Within derived from AMSET without the carriers' screening of phonons (r²SCAN's bands fitted to HSE06's, with spin-orbit coupling), and from the phonons' Boltzmann equation (r²SCAN+rVV10), OsW₂Te₄ in #2 (temperature: 300) is found to have a dimensionless figure of merit at 600 K, optimised over electron concentration, with the phonon thermal conductivity scaled from 300 K of 0.71.